Simulation summary

formula, space group, experiment, method, theoretical density [g/cm³], E_coh [eV atom⁻¹]
rubidium perchlorate (RbClO₄), Cmcm, RbClO4 (Pnma): density 3.01 g/cm³, PBE, 2.42, 3.09